Computed values

| Formula | Symmetry | Method | Result |
|---|---|---|---|
| Y2TeSe2 | Immm, #71 | r²SCAN+rVV10 | cell volume (10 atoms) 316.5 Å³ |
| LiHfIrSi | F-43m | r2SCAN meta-GGA | unit cell volume (16 atoms) 231.6 Å³ |
| CaCrSiO5 | C2/c, #15 | PBE+U | unit-cell volume 367.7 Å³; number of atoms in the cell 32 |
| InB2AsSb2 | I-4m2 | DFT-LDA | unit cell volume 252.6 Å³; number of atoms in the cell 12 |
| GaF | Imma, #74 | rVV10 | cell volume (8 atoms) 141.0 Å³ |
| YInAl2N4 | Cm, #8 | r2SCAN meta-GGA | unit cell volume 180.6 Å³; number of formula units Z 2; volume per atom 11.29 Å³ |
| Lu2Co2Cl | P63/mmc, #194 | r2SCAN meta-GGA | conventional cell volume (10 atoms) 201.0 Å³; volume per atom 20.10 Å³ |
| ScZrTaO6 | P42nm, #102 | r2SCAN meta-GGA | cell volume (18 atoms) 219.2 Å³ |
| Ba3Pb3P4S16 | C2/m, #12 | DFT (PBEsol) | volume of the conventional unit cell (Z = 2) 1244 Å³ |
| TaPtSi2 | Pmn21, #31 | DFT (PBEsol) | unit cell volume (Z = 2) 116.3 Å³ |
| AlB7N8 | Fmm2, #42 | r²SCAN+D3(BJ) | unit-cell volume 598.3 Å³; number of atoms in the cell 64 |
| Mg4TeSSe2 | I-42m, #121 | PET-MAD-S 1.6 (machine-learned potential) | unit-cell volume 432.5 Å³; number of formula units Z 2 |